DFT results

| Crystal | Symmetry | Case | Functional | Result |
|---|---|---|---|---|
| MgAuPdZn | F-43m, cubic | - | PBEsol | lowest Γ-point phonon frequency excluding acoustic modes (imaginary reported as negative) 96.19 1/cm |
| BeCdHgS3 | Cm, monoclinic | - | PET-OMAD-S+D3(BJ) (machine-learned potential) | lowest Γ-point phonon frequency excluding acoustic modes (imaginary reported as negative) 35.39 1/cm; average lattice thermal conductivity at 300 K 2.824 W/(m K); directionally averaged lattice thermal conductivity at 300 K without isotope scattering 2.847 W/(m K) |
| PbTaNO2 | P4mm, tetragonal | - | PBEsol | lowest Γ-point phonon frequency excluding acoustic modes (imaginary reported as negative) -75.96 1/cm; mean high-frequency relative permittivity 8.727; orientationally averaged refractive index in the long-wavelength limit 2.954 |
| YCd2SbO6 | R3, rhombohedral | +2.25% shear, axes [0001] and [11-20] | MACE-MPA-0 (machine-learned potential) | lowest Γ-point phonon frequency excluding acoustic modes (imaginary reported as negative) 80.15 1/cm |
| TiMnCoSn | F-43m | - | r2SCAN | lowest Γ-point phonon frequency excluding acoustic modes (imaginary reported as negative) 230.6 1/cm |
| BaMgSe2 | Cmcm, orthorhombic | at the lattice parameters of BaMgS2 | PBEsol | lowest Γ-point phonon frequency excluding acoustic modes (imaginary reported as negative) -54.85 1/cm |
| ordered Ga0.75Al0.25P0.75Sb0.25 | Amm2, orthorhombic | - | PBEsol | lowest Γ-point phonon frequency excluding acoustic modes (imaginary reported as negative) 49.74 1/cm; average lattice thermal conductivity at 300 K 23.14 W/(m K); directionally averaged lattice thermal conductivity at 300 K without isotope scattering 23.79 W/(m K) |
| PdSnTe | F-43m, cubic | - | PBEsol | lowest Γ-point phonon frequency excluding acoustic modes (imaginary reported as negative) 109.7 1/cm |
| YSc2Al3N6 | P-3m1, trigonal | - | PBEsol | lowest Γ-point phonon frequency excluding acoustic modes (imaginary reported as negative) 107.5 1/cm |
| HfSc2Au | P4/mmm, tetragonal | - | PBEsol | lowest Γ-point phonon frequency excluding acoustic modes (imaginary reported as negative) 78.78 1/cm |
| Ca2MgAl3 | R-3m, rhombohedral | - | PBEsol | lowest Γ-point phonon frequency excluding acoustic modes (imaginary reported as negative) 155.6 1/cm; ab-plane electron-phonon resistivity at 300 K 11.06 μΩ·cm; c-axis ρ_e-ph at 300 K 17.04 μΩ·cm; electron-phonon interaction constant lambda 0.370; electron MFP at 300 K 9.353 nm |
| NiAs-type IrSn | - | - | HSE06 | lowest Γ-point phonon frequency excluding acoustic modes (imaginary reported as negative) 107.1 1/cm |